TlNpVO6 (C2, No. 5) | r2SCAN+U | net magnetic moment: 1.00 μB per formula unit
LaCoPtAs2 (I-4m2, No. 119) | DFT (PBEsol) (remark: another spin order may be lower) | total spin moment: 1.33 μB per formula unit
Ba4Sb6O19 (I23, No. 197) | r2SCAN meta-GGA | total spin moment per formula unit: 0.00 μB
Rb2Sr2NF3 (R-3m) | r2SCAN+rVV10 | magnetic moment: 0.00 μB per formula unit
normal spinel ZnFe2O4 | r2SCAN+U | total moment μ_tot: 0.00 μB per formula unit
BiInSe (R-3m) | r2SCAN meta-GGA | total moment μ_tot: 0.00 μB per formula unit
Sr4MgZnPt6F36 (P-1, No. 2) | r2SCAN0 | net moment per formula unit: 0.00 μB
La3Y2Ge3 (P6_3/mcm, No. 193) | r2SCAN meta-GGA | magnetic moment: 2.45 μB/formula unit
BaLaMgSbO6 (Pc, No. 7) | DFT (PBEsol) | magnetic moment: 0.00 μB/formula unit
GdNiAl (P-62m, No. 189) | DFT (PBEsol) | magnetic moment per formula unit: 7.12 μB
LiPaNS (R-3m) | r2SCAN meta-GGA | net magnetic moment: 0.00 μB/formula unit
SrTe2Cl (Cmcm) | r2SCAN+rVV10 | total moment μ_tot: 0.00 μB per formula unit
beta-VO(SO4) | r2SCAN+U | net moment per formula unit: 0.00 μB
Hg4CrGaO7 (P6_3/mmc, No. 194) | r2SCAN meta-GGA (remark: another spin order may be lower) | net moment: 3.00 μB/formula unit
FeNiSi4 (P4/mmm, No. 123) | r2SCAN meta-GGA | total magnetic moment per formula unit: 0.00 μB
Sc2AgGa (Fm-3m, No. 225) | r2SCAN meta-GGA | net magnetic moment: 0.00 μB per formula unit
NaBO2 (R-3c, No. 167) | DFT (PBEsol) | net magnetic moment: 0.00 μB per formula unit
AgAsSe (Pnma, No. 62) | r2SCAN+rVV10 | magnetic moment: 0.00 μB per formula unit
BaMoFeP2 (I-4m2, No. 119) | mTASK | magnetic moment: 2.57 μB per formula unit
Mg8Pb (I4/mmm) | vdW-DF3-opt2 | magnetic moment per formula unit: 0.00 μB
Ca2AsN3 (Cmc2_1, No. 36) | r2SCAN meta-GGA | net moment per formula unit: 0.00 μB
BiZr8Te15 (Pm, No. 6) | r2SCAN meta-GGA | magnetic moment: 0.00 μB per formula unit
NaYV3O8 (P3m1) | PBE+U (remark: another spin order may be lower) | total moment μ_tot: 3.00 μB per formula unit
SrAu2F8 (P2/c) | r2SCAN+rVV10 | magnetic moment per formula unit: 0.00 μB